Simulation summary

When Be5CdS5Se [P3m1, #156] is calculated with DFT (PBEsol), the ε_s is 8.1.
We ran DFT (r2SCAN) on Al3AuCuNiZr3 [P-6, #174] and found that its Fermi-level density of states g(E_F) in the presence of SOC is 0.39 per eV per atom.
We ran r²SCAN+U on SrLa3Mn4O12 [Im-3m] and found that its spectral position of the reflectivity minimum is 480 nm and its minimum reflectance of the dip is 4 %.
We ran DFT (PBEsol) on intermetallic Mg2IrCu3(01-12) [R-3m, #166] and found that its electron work function is 4.14 eV.
We ran DFT (r2SCAN) on C4Hf3O2S2Sn5 [Pm, #6] (remark: doubtful: it includes the strain energy of another functional's geometry) and found that its formation energy per atom is -0.48 eV/atom.
When Lu7Ni2Te2 [Imm2] is calculated with DFT (r2SCAN), the real part of the dielectric function at 633 nm is 1.7 and the imaginary relative permittivity (2nk) at 633 nm is 14.
When Na3NpO6 [P21/c, #14] is calculated with DFT (r2SCAN), the energy above hull (E_hull) is 81 meV atom⁻¹, the atomisation energy per atom is 4.54 eV/atom, the density is 4.88 g cm⁻³ and the spin-orbit-corrected formation energy per atom is -2.115 eV/atom.
We ran PBEsol+D3(BJ) on ordered AlP0.8As0.2 [Imm2, #44] (at 4 GPa) and found that its calculated band gap is 1.14 eV.
When CaPtAl [Pnma] is calculated with DFT (r2SCAN), the CIELAB lightness is 77, the CIELAB a* is 3, the CIE 1976 b* coordinate is 3 and the CIE 1976 a,b chroma is 4.
When F on O's site in Li3NbO4 [I-43m] (site 24g at 0.12 0.12 0.64) is calculated with r²SCAN with HSE06 band edges, the zero-phonon line (ZPL) for hole capture at q = 0 is 4.47 eV, the relaxation energy for hole capture in charge state 0 is 1.14 eV, the average phonon energy for hole capture in charge state 0 is 73 meV, the Huang–Rhys factor (lower bound) for hole capture in the 0 charge state is 15.7, the crossing-point barrier for nonradiative multiphonon hole capture by the center in charge state 0 is 2.43 eV and the emission maximum assuming radiative hole capture by a center of charge 0 is 3.33 eV.
We ran DFT (r2SCAN) on BaTaRuAs2 [I-4m2] and found that its optical reflectivity R at 450 nm is 41 %, its optical reflectivity R at 550 nm is 39 %, its optical reflectivity R at 633 nm is 35 % and its optical reflectivity R at 650 nm is 35 %.
We ran r²SCAN+rVV10 on BaN2 (barium diazenide) [I4/mmm, #139] and found that its density is 4.99 g cm⁻³ and its total density of states (TDOS) at E_F is 0.117 per eV per atom.
We ran DFT (r2SCAN) on Ta5NbC6 [C2/m] and found that its shear modulus μ is 229 GPa, its Young's modulus E is 560 GPa, its lateral contraction ratio ν is 0.22, its density is 13.3 g cm⁻³, its inverse volume compressibility is 335 GPa and its universal elastic anisotropy index is 0.27.
We ran r²SCAN+U on Y2CoTiO6 (yttrium cobalt titanium oxide) [P21/c, #14] and found that its vibrational free energy at 50 K is 63 meV atom⁻¹, its vibrational free energy at 100 K is 62 meV atom⁻¹, its vibrational free energy at 200 K is 53 meV atom⁻¹, its vibrational free energy at 298 K is 37 meV atom⁻¹, its vibrational free energy at 600 K is -49 meV atom⁻¹ and its vibrational free energy at 1000 K is -219 meV atom⁻¹.
We ran hybrid DFT (HSE06) on the O self-interstitial (O_i) in amorphous O66.67Te33.33 (mean over sites) (remark: this method missed its lab check; a learned potential made the glass) and found that its vertical transition level (-1 → -2) relative to the valence band maximum is 2.54 eV and its vertical defect level below E_c, charge state -1 to -2 is 1.38 eV.
When HfSSe [P3m1, #156] is calculated with hybrid DFT (HSE06), the calculated minimum direct band gap is 2.45 eV.
We ran r²SCAN+rVV10 on Se4TeTl4 [C2/m, #12] and found that its abs. cross section per particle volume (small sphere in water, 400–700 nm) is 8.8 μm²/μm³ and its abs. cross section per particle volume (small sphere in water, 700–1350 nm) is 1.3 μm²/μm³.
When NiIrGe2 (nickel iridium germanide) [Pmc21, #26] is calculated with DFT (r2SCAN), the average Ni Bader charge is -0.11 e, the average Ir Bader charge is -0.66 e and the average Ge Bader charge is 0.38 e.
When intermetallic LaMgCu2 [R-3m, #166] is calculated with DFT (r2SCAN), the formation energy per atom is -0.15 eV/atom.
When 15R-zinc monosulfide is calculated with DFT (r2SCAN), the root-mean-square displacement of zinc along the c axis at 298 K is 0.102 Å, the root-mean-square displacement of zinc perpendicular to the c axis at 298 K is 0.102 Å, the root-mean-square displacement of sulfur along the c axis at 298 K is 0.089 Å and the root-mean-square displacement of sulfur perpendicular to the c axis at 298 K is 0.090 Å.
When a H interstitial defect (H_i) in Na14Cd2O9 (sodium cadmium oxide) [P-3, #147] (in the growth that favours it most) is calculated with r²SCAN with HSE06 band edges, the midgap formation energy is -0.08 eV.
When Y5Bi4Se (yttrium bismuth selenide) [I4/m, #87] is calculated with r²SCAN+rVV10, the abs. cross section per particle volume (small sphere in water, 400–700 nm) is 12 μm²/μm³ and the abs. cross section per particle volume (small sphere in water, 700–1350 nm) is 4.2 μm²/μm³.
We ran a dielectric-dependent hybrid with spin–orbit coupling on the potassium metaantimonate/KNb0.75Sb0.25O3 heterojunction, (001) orientation, at the in-plane lattice constant of SrTiO3 (remark: this method failed a lab check: barrier for electrons) and found that its band offset CBM(second layer) − CBM(first layer) is 2.01 eV.
When Mg5SeS4 [I4/mmm] is calculated with DFT (r2SCAN), the density is 3.00 g cm⁻³, the ΔE vs. competing phases is 13 meV atom⁻¹ and the atomisation energy per atom is 3.91 eV/atom.